Computed values

Zn₅HgTe₆ in P31m by r2SCAN → volume of the unit cell (Z = 1) 355.2 Å³
ordered Sn₀.₆Si₀.₃Ge₀.₁ in R3m by PET-OMAD-S (machine-learned potential) → volume of the unit cell (hexagonal axes, 30 atoms) 860.6 Å³, volume per atom 28.69 Å³
GaCl in Cmcm by r2SCAN+D4 → volume of the unit cell 191.5 Å³, number of formula units Z 4
NaCrVO₄ in Cmc2₁ by r2SCAN+U → volume of the unit cell (28 atoms) 277.5 Å³
LiPd₂Au₉ in P-3m1 by r2SCAN → volume of the unit cell (Z = 1) 200.5 Å³
Sr₂ZrPbO₆ in Amm2 by PBE → volume of the unit cell (20 atoms) 309.8 Å³, volume per atom 15.49 Å³
Cu7Ru in Fm-3m by PET-OMat-S (machine-learned potential) → volume of the unit cell 390.9 Å³, number of formula units Z 4
Nb₁₀MoWSn₄ in I-42m by PET-OMAD-S (machine-learned potential) → volume of the unit cell 570.8 Å³, number of formula units Z 2, volume per atom 17.84 Å³
Si₃CO₈ in C2 by vdW-DF2 → volume of the unit cell 349.5 Å³, number of formula units Z 2
NaAuF₄ in P4/mmm by PBEsol → volume of the unit cell 115.2 Å³, number of formula units Z 1
MnTiO3 in Pnma by r2SCAN (remark: not the ground state) → volume of the unit cell 205.8 Å³, number of atoms in the cell 20, volume per atom 10.29 Å³
GeSi3O8 in C2 by rigid-ion Morse (force field) → volume of the unit cell 347.8 Å³, number of formula units Z 2